Formula, Symmetry, Functional, Result
GdUIr4, F-43m, r²SCAN, unit-cell volume (Z = 4) 430.3 Å³
cubic PbTiO3, Pm-3m, PBEsol, cell volume V 60.15 Å³; number of formula units Z 1
sodium azide, I4/mcm, r2SCAN+D3(BJ)-ATM, unit cell volume (Z = 4) 195.4 Å³
hexagonal close-packed osmium, -, MACE-MPA-0 (machine-learned potential), cell volume V 28.48 Å³; number of atoms in the cell 2
Pt4ZnIn2Ga, Fmm2, r²SCAN, unit cell volume (Z = 4) 513.8 Å³
Cs2Rh2AlAs2Te2, P-4m2, r²SCAN, unit cell volume (Z = 1) 263.8 Å³
ZrNiAs, Cmcm, r2SCAN+D3(BJ), volume of the unit cell (Z = 4) 199.2 Å³; volume per atom 16.60 Å³
Hg2Ge2AsP3, C2, r²SCAN, conventional cell volume 369.6 Å³; number of atoms in the cell 16; volume per atom 23.10 Å³